Task: estimate the r²SCAN+rVV10 result for C20H20F6O4PS8 in P-1.
Answer: nearest neighbours (C–H) 1.09 Å, nearest neighbours (C–O) 1.34 Å, nearest neighbours (C–C) 1.35 Å, nearest neighbours (P–F) 1.62 Å and nearest neighbours (C–S) 1.73 Å

Task: estimate the r2SCAN result for intermetallic Mg2AuBi in P4/mmm.
Answer: nearest neighbours (Mg–Au) 2.83 Å and nearest neighbours (Mg–Bi) 3.35 Å